Calculated properties

Measurements on NiSbS (ullmannite, P213) find a density of 6.65 g/cm³. At the r2SCAN meta-GGA level, monoclinic NiSbS (space group P2₁/c) shows an energy above hull of 20 meV/atom, a cohesive energy of 3.71 eV/atom, a states at Fermi level of 0.41 per eV per atom, an unenhanced Sommerfeld coefficient of 2.88 mJ/(mol K²), a density of 6.51 g/cm³ and a formation energy with spin-orbit coupling of -0.329 eV/atom.
At the r2SCAN meta-GGA level, cubic magnesium rhodium antimonide (MgRh₂Sb) (space group Fm3̄m) shows an energy above hull of 67 meV/atom, a cohesive energy of 4.33 eV/atom, a states at Fermi level of 0.54 per eV per atom, an unenhanced Sommerfeld coefficient of 5.12 mJ/(mol K²), a density of 9.30 g/cm³ and a formation energy with spin-orbit coupling of -0.534 eV/atom.
At the r2SCAN meta-GGA level, orthorhombic intermetallic Sr₄AgSn₈ (space group Pmm2) shows an energy above hull of 116 meV/atom, a cohesive energy of 3.22 eV/atom, a states at Fermi level of 0.52 per eV per atom, an unenhanced Sommerfeld coefficient of 16.0 mJ/(mol K²), a density of 5.72 g/cm³ and a formation energy with spin-orbit coupling of -0.448 eV/atom.
Measurements on Sb (R-3m) find a cohesive energy of 60.8 kcal/mol, or 2.64 eV per atom and a Sommerfeld coefficient of 0.11 mJ/(mol K²) (low-temperature heat capacity). Measurements on Sb (amorphous, IV, explosive) find a formation enthalpy of 2.54 kcal/mol (298 K, relative to crystalline Sb III). Measurements on Sb (trigonal, R-3m) find a density of 6.62 g/cm³ (293 K). At the r²SCAN+rVV10 level, orthorhombic Sb (space group Cmce) shows an energy above hull of 39 meV/atom, a cohesive energy of 2.76 eV/atom, a states at Fermi level of 0.09 per eV per atom, an unenhanced Sommerfeld coefficient of 0.20 mJ/(mol K²), a density of 6.33 g/cm³ and a formation energy with spin-orbit coupling of 0.040 eV/atom.
At the r²SCAN+rVV10 level, BaGaBi2 (space group P4/mmm) shows an energy above hull of 182 meV/atom, a cohesive energy of 3.05 eV/atom, a states at Fermi level of 0.40 per eV per atom, an unenhanced Sommerfeld coefficient of 3.76 mJ/(mol K²), a density of 8.32 g/cm³ and a formation energy with spin-orbit coupling of -0.488 eV/atom.
According to r2SCAN meta-GGA, monoclinic bismuth zinc ruthenium oxide (Bi₆Zn₂Ru₈O₂₇) (space group C2) has an energy above hull of 44 meV/atom, a cohesive energy of 4.56 eV/atom, a states at Fermi level of 0.13 per eV per atom, an unenhanced Sommerfeld coefficient of 13.3 mJ/(mol K²), a density of 8.14 g/cm³ and a formation energy with spin-orbit coupling of -1.163 eV/atom.
According to r²SCAN+rVV10, monoclinic rubidium scandium indium telluride (RbScInTe₃) (space group P2₁/m) has an energy above hull of 60 meV/atom, a cohesive energy of 3.61 eV/atom, a states at Fermi level of 0.34 per eV per atom, an unenhanced Sommerfeld coefficient of 4.80 mJ/(mol K²), a density of 5.00 g/cm³ and a formation energy with spin-orbit coupling of -1.072 eV/atom.
At the r²SCAN+U level, monoclinic MnPtAsO₆ (space group C2/c) shows an energy above hull of 50 meV/atom, a states at Fermi level of 0.04 per eV per atom, an unenhanced Sommerfeld coefficient of 0.90 mJ/(mol K²), a density of 7.53 g/cm³ and a formation energy with spin-orbit coupling of -1.328 eV/atom.
At the r²SCAN+rVV10 level, rhombohedral indium telluride (In₃Te) (space group R3̄m) shows an energy above hull of 48 meV/atom, a cohesive energy of 2.78 eV/atom, a states at Fermi level of 0.38 per eV per atom, an unenhanced Sommerfeld coefficient of 3.56 mJ/(mol K²), a density of 6.81 g/cm³ and a formation energy with spin-orbit coupling of -0.169 eV/atom.
According to r2SCAN meta-GGA, hexagonal intermetallic Ti₃Rh₂IrGa₃ (space group P6̄2m) has an energy above hull of 44 meV/atom, a cohesive energy of 5.31 eV/atom, a states at Fermi level of 0.26 per eV per atom, an unenhanced Sommerfeld coefficient of 5.58 mJ/(mol K²), a density of 9.30 g/cm³ and a formation energy with spin-orbit coupling of -0.795 eV/atom.
According to r2SCAN meta-GGA, tetragonal intermetallic IrCu₃ (space group P4/nmm) has an energy above hull of 36 meV/atom, a cohesive energy of 4.67 eV/atom, a states at Fermi level of 0.38 per eV per atom, an unenhanced Sommerfeld coefficient of 3.56 mJ/(mol K²), a density of 12.97 g/cm³ and a formation energy with spin-orbit coupling of 0.034 eV/atom.
According to r2SCAN meta-GGA, monoclinic intermetallic Y₂RhZn (space group P2₁/m) has an energy above hull of 8 meV/atom, a cohesive energy of 4.43 eV/atom, a states at Fermi level of 0.70 per eV per atom, an unenhanced Sommerfeld coefficient of 6.60 mJ/(mol K²) and a density of 6.45 g/cm³.
At the r2SCAN meta-GGA level, Ca2Y3Pt4 (space group P21/c) shows an energy above hull of 23 meV/atom, a cohesive energy of 5.51 eV/atom, a states at Fermi level of 0.53 per eV per atom, an unenhanced Sommerfeld coefficient of 11.16 mJ/(mol K²), a density of 8.82 g/cm³ and a formation energy with spin-orbit coupling of -1.113 eV/atom.
According to r2SCAN meta-GGA, Sc11Rh4In9 (space group Cmmm) has an energy above hull of 0.0 meV/atom, a cohesive energy of 4.41 eV/atom, a states at Fermi level of 0.44 per eV per atom, an unenhanced Sommerfeld coefficient of 25.0 mJ/(mol K²) and a density of 6.50 g/cm³.
According to r2SCAN meta-GGA, PrPt2B2C (space group I4/mmm) (remark: 4f levels left out) has an energy above hull of 13 meV/atom, a states at Fermi level of 0.35 per eV per atom, an unenhanced Sommerfeld coefficient of 4.92 mJ/(mol K²), a density of 11.71 g/cm³ and a formation energy with spin-orbit coupling of -0.670 eV/atom.
At the r2SCAN meta-GGA level, eta-Ti₃N₂ shows an energy above hull of 10 meV/atom, a cohesive energy of 6.39 eV/atom, a states at Fermi level of 0.35 per eV per atom, an unenhanced Sommerfeld coefficient of 4.05 mJ/(mol K²) and a density of 5.11 g/cm³.
According to r²SCAN+rVV10, monoclinic rubidium lithium chromium telluride (RbLiCrTe₃) (space group P2₁/m) has an energy above hull of 68 meV/atom, a cohesive energy of 3.06 eV/atom, a states at Fermi level of 0.24 per eV per atom, an unenhanced Sommerfeld coefficient of 3.42 mJ/(mol K²), a density of 4.96 g/cm³ and a formation energy with spin-orbit coupling of -0.778 eV/atom.
As measured, Fe23B6 (Fm-3m) has a density of 7.38 g/cm³ (theoretical density). At the r2SCAN meta-GGA level, Cr23C6-type Fe23B6 (space group Fm-3m) shows an energy above hull of 33 meV/atom, a cohesive energy of 5.10 eV/atom, a states at Fermi level of 0.51 per eV per atom, an unenhanced Sommerfeld coefficient of 34.8 mJ/(mol K²) and a density of 7.39 g/cm³.
At the r2SCAN meta-GGA level, tetragonal intermetallic YNbGa (space group P4/nmm) shows an energy above hull of 33 meV/atom, a cohesive energy of 4.94 eV/atom, a states at Fermi level of 0.41 per eV per atom, an unenhanced Sommerfeld coefficient of 2.88 mJ/(mol K²) and a density of 6.37 g/cm³.
At the r2SCAN meta-GGA level, orthorhombic intermetallic CaAg₂Ga₅ (space group Immm) shows an energy above hull of 90 meV/atom, a cohesive energy of 2.93 eV/atom, a states at Fermi level of 0.25 per eV per atom, an unenhanced Sommerfeld coefficient of 4.64 mJ/(mol K²) and a density of 6.48 g/cm³.
At the r2SCAN meta-GGA level, orthorhombic intermetallic Ti₃Ni₂Cu (space group Cmmm) shows an energy above hull of 74 meV/atom, a cohesive energy of 4.78 eV/atom, a states at Fermi level of 1.03 per eV per atom, an unenhanced Sommerfeld coefficient of 14.58 mJ/(mol K²) and a density of 6.54 g/cm³.
At the r2SCAN meta-GGA level, monoclinic intermetallic Co₄CuGa₁₁ (space group P2/m) shows an energy above hull of 13 meV/atom, a cohesive energy of 3.56 eV/atom, a states at Fermi level of 0.29 per eV per atom, an unenhanced Sommerfeld coefficient of 10.9 mJ/(mol K²) and a density of 7.32 g/cm³.
According to r2SCAN meta-GGA, Nb6VMo5 (space group Immm) has an energy above hull of 15 meV/atom, a cohesive energy of 6.06 eV/atom, a states at Fermi level of 0.64 per eV per atom, an unenhanced Sommerfeld coefficient of 18.0 mJ/(mol K²) and a density of 9.06 g/cm³.
According to r2SCAN meta-GGA, cubic intermetallic LaPt₄In (space group F4̄3m) has an energy above hull of 0.0 meV/atom, a cohesive energy of 5.74 eV/atom, a states at Fermi level of 0.47 per eV per atom, an unenhanced Sommerfeld coefficient of 6.72 mJ/(mol K²), a density of 15.05 g/cm³ and a formation energy with spin-orbit coupling of -0.865 eV/atom.